Simulation summary

[a learned potential, harmonic, at constant volume, on a structure that the potential relaxed and DFT didn't] magnesium palladium silicide MgPd2Si (space group Fm-3m, no. 225): harmonic heat capacity at 298 K by a learned potential = 92.8 J/(mol K)
[a learned potential, harmonic, at constant volume, on a structure that the potential relaxed and DFT didn't] thallium calcium fluoride TlCaF3 (space group C2/m, no. 12): harmonic heat capacity at 298 K by a learned potential = 113.0 J/(mol K)
[a learned potential, harmonic, at constant volume, on a structure that the potential relaxed and DFT didn't] SrCdO2 (space group Pmmm): harmonic heat capacity at 298 K by a learned potential = 88.0 J/(mol K)
[a learned potential, harmonic, at constant volume, on a structure that the potential relaxed and DFT didn't] BiTeO3F (space group P2_1, no. 4): harmonic heat capacity at 298 K by a learned potential = 122.4 J/(mol K)
[a learned potential, harmonic, at constant volume, on a structure that the potential relaxed and DFT didn't] sodium gold silicide Na2Au3Si (space group R-3m, no. 166), element: Si: harmonic heat capacity at 298 K by a learned potential = 143.4 J/(mol K)
[a learned potential, harmonic, at constant volume, on a structure that the potential relaxed and DFT didn't] Li3Al3Se4S2 (space group Pna2_1, no. 33): harmonic heat capacity at 298 K by a learned potential = 258 J/(mol K)
[a learned potential, harmonic, at constant volume, on a structure that the potential relaxed and DFT didn't] disodium cyanamide (Na2CN2) (space group I4/mmm, no. 139): harmonic heat capacity at 298 K by a learned potential = 91.5 J/(mol K)
[PET-OMAD, harmonic, at constant volume, on a structure that the potential relaxed and DFT didn't] BaTlPbH (space group P3m1), element: Ba: harmonic heat capacity at 298 K by a learned potential = 86.8 J/(mol K)
[a learned potential, harmonic, at constant volume, on a structure that the potential relaxed and DFT didn't] Ti3N2H (space group R3m, no. 160): harmonic heat capacity at 298 K by a learned potential = 93.6 J/(mol K)
[a learned potential, harmonic, at constant volume, on a structure that the potential relaxed and DFT didn't] manganese bismuth antimonide Mn2BiSb (space group P-6m2, no. 187): harmonic heat capacity at 298 K by a learned potential = 96.4 J/(mol K)
[a learned potential, harmonic, at constant volume, on a structure that the potential relaxed and DFT didn't] LiHf6Be22 (space group Fm-3m): harmonic heat capacity at 298 K by a learned potential = 519 J/(mol K)
[a learned potential, harmonic, at constant volume, on a structure that the potential relaxed and DFT didn't] intermetallic NiHgIn4 (space group Cmmm, no. 65): harmonic heat capacity at 298 K by a learned potential = 145.8 J/(mol K)
[a learned potential, harmonic, at constant volume, on a structure that the potential relaxed and DFT didn't] yttrium mercury telluride Y4HgTe3 (space group Pm-3m, no. 221): harmonic heat capacity at 298 K by a learned potential = 193.6 J/(mol K)
[a learned potential, harmonic, at constant volume, on a structure that the potential relaxed and DFT didn't] intermetallic Hf2In5 (space group P4/mbm, no. 127): harmonic heat capacity at 298 K by a learned potential = 170.1 J/(mol K)
[a learned potential, harmonic, at constant volume, on a structure that the potential relaxed and DFT didn't] NaSiBO4 (space group Pca21): harmonic heat capacity at 298 K by a learned potential = 102.9 J/(mol K)
[a learned potential, harmonic, at constant volume, on a structure that the potential relaxed and DFT didn't] titanium molybdenum germanide Ti2MoGe2 (space group P4/mbm, no. 127), element: Ge: harmonic heat capacity at 298 K by a learned potential = 113.5 J/(mol K)
[a learned potential, harmonic, at constant volume, on a structure that the potential relaxed and DFT didn't] calcium scandate (CaSc2O4) (space group Fd-3m, no. 227): harmonic heat capacity at 298 K by a learned potential = 133.7 J/(mol K)
[a learned potential, harmonic, at constant volume, on a structure that the potential relaxed and DFT didn't] potassium strontium tantalum oxide KSrTaO4 (space group I4mm, no. 107): harmonic heat capacity at 298 K by a learned potential = 142.8 J/(mol K)
[a learned potential, harmonic, at constant volume, on a structure that the potential relaxed and DFT didn't] ZnGa4 (space group P4/mcc): harmonic heat capacity at 298 K by a learned potential = 122.0 J/(mol K)
[a learned potential, harmonic, at constant volume, on a structure that the potential relaxed and DFT didn't] tantalum nickel beryllium hydride Ta4NiBeH3 (space group C2, no. 5), element: H: harmonic heat capacity at 298 K by a learned potential = 142.2 J/(mol K)
[a learned potential, harmonic, at constant volume, on a structure that the potential relaxed and DFT didn't] intermetallic Pd2CuGa (space group I4/mmm, no. 139): harmonic heat capacity at 298 K by a learned potential = 94.8 J/(mol K)
[PET-MAD, harmonic, at constant volume, on a structure that the potential relaxed and DFT didn't] thallium gallium tin selenide TlGaSn2Se6 (space group P1, no. 1), element: Tl: harmonic heat capacity at 298 K by a learned potential = 239 J/(mol K)
[a learned potential, harmonic, at constant volume, on a structure that the potential relaxed and DFT didn't] gadolinium ruthenium hydride GdRuH3 (space group Pm-3m, no. 221), element: H: harmonic heat capacity at 298 K by a learned potential = 73.0 J/(mol K)
[a learned potential, harmonic, at constant volume, on a structure that the potential relaxed and DFT didn't] CsNaLi3Cl5 (space group Pm): harmonic heat capacity at 298 K by a learned potential = 230 J/(mol K)
[a learned potential, harmonic, at constant volume, on a structure that the potential relaxed and DFT didn't] niobium cobalt antimonide Nb3Co3Sb4 (space group I-43d, no. 220), element: Sb: harmonic heat capacity at 298 K by a learned potential = 234 J/(mol K)
[a learned potential, harmonic, at constant volume, on a structure that the potential relaxed and DFT didn't] Ag2InGaSe4 (space group I-4), element: Ag: harmonic heat capacity at 298 K by a learned potential = 190.4 J/(mol K)
[a learned potential, harmonic, at constant volume, on a structure that the potential relaxed and DFT didn't] calcium aluminum phosphide CaAl2P2 (space group P6_3/mmc, no. 194): harmonic heat capacity at 298 K by a learned potential = 108.0 J/(mol K)
[a learned potential, harmonic, at constant volume, on a structure that the potential relaxed and DFT didn't] intermetallic KBi4 (space group F-43m, no. 216), element: K: harmonic heat capacity at 298 K by a learned potential = 123.5 J/(mol K)
[a learned potential, harmonic, at constant volume, on a structure that the potential relaxed and DFT didn't] intermetallic Tc3Al (space group P6_3/mmc, no. 194): harmonic heat capacity at 298 K by a learned potential = 92.8 J/(mol K)
[a learned potential, harmonic, at constant volume, on a structure that the potential relaxed and DFT didn't] cesium lanthanum magnesium telluride CsLaMgTe3 (space group Cmcm, no. 63), element: Cs: harmonic heat capacity at 298 K by a learned potential = 145.2 J/(mol K)
[a learned potential, harmonic, at constant volume, on a structure that the potential relaxed and DFT didn't] yttrium nickel hydride YNi5H (space group P3m1, no. 156), element: H: harmonic heat capacity at 298 K by a learned potential = 141.4 J/(mol K)
[a learned potential, harmonic, at constant volume, on a structure that the potential relaxed and DFT didn't] ZrAsP (space group P4/nmm): harmonic heat capacity at 298 K by a learned potential = 68.4 J/(mol K)